Crystal; Space group; Theory; Result
B2 ScRh; -; r2SCAN+rVV10; cell volume (2 atoms) 32.74 Å³
Ta₂Mn; I4/mmm; LAK; "volume of the conventional unit cell 97.27 Å³; number of atoms in the cell 6"
Ti₂MnGa; P4/mmm; r2SCAN; unit cell volume (4 atoms) 56.84 Å³
Au₂CuSn₄; R-3m; AM05; "cell volume V (hexagonal axes) 466.4 Å³; number of formula units Z 3; volume per atom 22.21 Å³"
Nb2Mo3N5; P-6m2; PBEsol; volume of the unit cell (Z = 1) 102.0 Å³
InP₃O₉; Cc; MACE-MPA-0 (machine-learned potential); volume of the unit cell (Z = 4) 727.5 Å³
SrPtSn₃; I4mm; PBEsol; "unit cell volume 257.5 Å³; number of atoms in the cell 10"
Cs₂SnBr₄Cl₂; I4/mmm; LDA; cell volume V (18 atoms) 553.2 Å³
La₂RhPd; Amm2; r2SCAN; "unit cell volume 196.2 Å³; number of atoms in the cell 8"
Ag₄SSe; P4mm; MACE-MPA-0 (machine-learned potential); "volume of the conventional unit cell 151.6 Å³; number of atoms in the cell 6; volume per atom 25.26 Å³"
Pb₄S₂SeTe; P4mm; PET-MAD-S 1.6 (machine-learned potential); cell volume (8 atoms) 239.0 Å³
Ga₇AlP₂As₆; R3; PET-OMat-S+D3(BJ) (machine-learned potential); "unit cell volume (hexagonal axes, 48 atoms) 975.4 Å³; volume per atom 20.32 Å³"